DFT results

At the r²SCAN+rVV10 level, the barium strontium yttrium sulfide Ba$_2$SrYS$_4$ (P2/m) (remark: metallic, and in good metals electrons carry most of the heat) shows a K/μ of 1.67, a speed of sound (longitudinal) of 4.98 km/s, a shear wave velocity of 2.87 km/s, a Debye sound velocity v$_D$ of 3.19 km/s, a T$_D$ of 315 K and an amorphous limit of the lattice thermal conductivity of 0.65 W/(m K).

At the r²SCAN+rVV10 level, non-crystalline Si-B-O-N (cation ratio Si:B = 95:5, N/(N+O) = 0.95) (remark: a learned potential made the glass) shows a mean Born effective charge (BEC) on boron atoms of 2.14 e, a mean Born effective charge (BEC) on nitrogen atoms of -2.44 e, a mean Born effective charge (BEC) on oxygen atoms of -2.03 e and a mean Born effective charge (BEC) on silicon atoms of 3.30 e.

According to r²SCAN+rVV10, SrRe2O8 (P-3m1) has a K/μ of 2.58, a speed of sound (longitudinal) of 2.82 km/s, a shear wave velocity of 1.43 km/s, a Debye sound velocity v$_D$ of 1.60 km/s, a T$_D$ of 187 K and an amorphous limit of the lattice thermal conductivity of 0.49 W/(m K).

At the r²SCAN+rVV10 level, C$_{26}$H$_{22}$CuN$_4$O$_{10}$ (P-1) shows a C$_{45}$ of -0.7 GPa, a C$_{46}$ of 0.3 GPa and a C$_{56}$ of -1.4 GPa.

According to DFT-r2SCAN, Y$_2$Ni$_{16}$Ga intermetallic (R3m) has a principal component of the electric field gradient at the gallium site of -0.11 ×10²¹ V/m², an electric field gradient asymmetry η at the gallium nucleus of 0.00, a magnitude of the Ga quadrupole coupling constant of 0.439 MHz and a position of the highest-frequency peak in the gallium NQR spectrum of 0.220 MHz.

According to DFT-r2SCAN, Zr2TaRh (P4/mmm) has a V/N of 18.9 Å^3/atom.

At the r²SCAN+rVV10 with HSE06 band edges level, a Cu$_2$SiSe$_3$(010)/ZnGeAs$_2$(110) junction shows a valence band offset of Cu$_2$SiSe$_3$ with respect to ZnGeAs$_2$ of -0.09 eV and a conduction band offset of Cu$_2$SiSe$_3$ with respect to ZnGeAs$_2$ of 0.31 eV.

At the HSE06+SOC level, electron transport in Cu$_2$Ga$_2$S$_3$Te (C2) shows a maximum S²σ/τ at 900 K for abs(S) ≥ 100 μV/K of 8.5 ×10¹⁰ W/(m K² s).